DFT results

At the r2SCAN+rVV10 level, triclinic Ga₄Ge₃O₁₂ [P1̄, triclinic] shows a volume of the unit cell of 367.1 Å³, a number of atoms in the cell of 38 and a volume per atom of 9.660 Å³.
According to r2SCAN meta-GGA, tetragonal potassium hexafluorogallate [I4/m, tetragonal] has a volume of the unit cell of 321.1 Å³ and a number of atoms in the cell of 20.